Task: estimate the r2SCAN result for silver bismuth palladium sulfide (AgBiPdS3) (P212121, No. 19).
Answer: conduction-band effective mass 0.96 m0

Q: What does rVV10 give for Ca2ICl3 (Cm, No. 8) (remark: doubtful)?
A: The conduction-band effective mass is 1.25 m0.

Q: What does r2SCAN give for orthorhombic tridymite (SiO2) (C2221, No. 20)?
A: The conduction-band effective mass is 0.55 m0.
In experiments on SiO2 (amorphous), the electron mass is 0.5 m_e (film, tunnelling effective mass, thermally grown thin oxide, Fowler-Nordheim tunnelling).

Task: estimate the r2SCAN+rVV10 result for Cs2NaNbBr6 (Fm-3m).
Answer: conduction-band effective mass 10.00 m0

Q: What does r2SCAN give for Ca2CdAsSb (Cmc21, No. 36)?
A: The conduction-band effective mass is 0.16 m0.

Q: What does r2SCAN+U give for radium uranium titanium oxide (Ra2UTiO6) (I4/mmm, No. 139)?
A: The conduction-band effective mass is 2.70 m0.

Task: estimate the HSE06 result for sodium barium arsenide (Na4BaAs2) (R-3m, No. 166).
Answer: conduction-band effective mass 0.12 m0

Task: estimate the r2SCAN+rVV10 result for C12H12Cl2N2Pt (C2/c, No. 15).
Answer: conduction-band effective mass 4.20 m0

Q: What does r2SCAN give for lithium silver scandium selenide (LiAgSc2Se4) (P2/m, No. 10)?
A: The conduction-band effective mass is 0.93 m0.

Task: estimate the r2SCAN+rVV10 result for potassium scandium indium chloride (KScIn2Cl6) (R-3, No. 148).
Answer: conduction-band effective mass 4.40 m0

Q: What does r2SCAN give for C14H14Cl2N2OZn (P-1, No. 2) (at 3 gigapascals) (remark: doubtful)?
A: The conduction-band effective mass is 5.77 m0.

Task: estimate the r2SCAN result for rubidium erbium oxide (RbErO2) (R-3m, No. 166).
Answer: conduction-band effective mass 0.57 m0

Task: estimate the N12 result for radium gallium hydride (RaGa2H6) (R3m, No. 160).
Answer: conduction-band effective mass 0.65 m0

Q: What does r2SCAN give for Rb2Pu(BO3)2 (R-3m)?
A: The conduction-band effective mass is 6.60 m0.

Q: What does r2SCAN+U give for chromium vanadium oxide (CrVO5) (Pnma, No. 62)?
A: The conduction-band effective mass is 3.90 m0.

Task: estimate the r2SCAN+rVV10 result for NaSrInAs2 (C2/m).
Answer: conduction-band effective mass 0.12 m0

Task: estimate the r2SCAN+rVV10 result for francium rubidium thallium bromide (Fr2RbTlBr6) (Fm-3m, No. 225).
Answer: conduction-band effective mass 0.47 m0

Task: estimate the HSE06+D3 result for bismuth telluride (Bi2Te3) (P-3m1, No. 164).
Answer: conduction-band effective mass 0.13 m0
Experiment gives Bi2Te3 (tetradymite, R-3m) an electron mass of 0.58 m_e (density-of-states).

Q: What does r2SCAN give for TiSnS2Te2 (C2, No. 5)?
A: The conduction-band effective mass is 1.04 m0.

Task: estimate the PBEsol result for Bi2InTe4Cl (C2/m, No. 12).
Answer: conduction-band effective mass 0.21 m0

Task: estimate the HSE06 result for RbLiZnTe2 (I-4m2).
Answer: conduction-band effective mass 0.19 m0

Task: estimate the PBEsol result for Cd4SSe2Te (I-4, No. 82).
Answer: conduction-band effective mass 0.06 m0

Q: What does PBEsol give for Cd2Sn2SiO8 (C2/m, No. 12) (at 7.5 gigapascals)?
A: The conduction-band effective mass is 0.23 m0.

Task: estimate the r2SCAN result for barium copper fluoride (BaCu2F8) (I-4, No. 82).
Answer: conduction-band effective mass 19.00 m0